Computed values

Q: What does DFT-PBE give for monoclinic Ti<sub>3</sub>Ce<sub>2</sub>Ge<sub>4</sub> in P2<sub>1</sub>/c?
A: The magnetic moment per formula unit is 0.00 μB.

Q: What does HSE03 give for hexagonal SnMn<sub>3</sub> in P6<sub>3</sub>/mmc (remark: other calculations of this phase find no net moment)?
A: The net magnetic moment is 12.65 μB per formula unit.

Q: What does DFT-r2SCAN give for monoclinic TaAuCa<sub>2</sub>O<sub>6</sub> in P2<sub>1</sub>/m?
A: The total spin moment is 0.00 μB/formula unit.

Q: What does DFT-r2SCAN give for tetragonal Al<sub>14</sub>Tl<sub>3</sub>Mn<sub>12</sub> in P4/mmm?
A: The total spin moment per formula unit is 0.00 μB.

Task: estimate the DFT-r2SCAN result for cubic Pt<sub>24</sub>Fe<sub>7</sub> in Pm-3m.
Answer: magnetic moment per formula unit 24.00 μB

Q: What does DFT-PBE give for tetragonal VHfN<sub>2</sub> in P4/mmm (remark: not the ground state)?
A: The total magnetic moment is 1.53 μB/formula unit.

Task: estimate the DFT-PBE result for rutile vanadium dioxide in P4<sub>2</sub>/mnm.
Answer: total spin moment 1.00 μB per formula unit

Q: What does DFT-HSE06 give for orthorhombic Zr<sub>2</sub>MgO<sub>5</sub> in Cmcm?
A: The total spin moment is 0.00 μB per formula unit.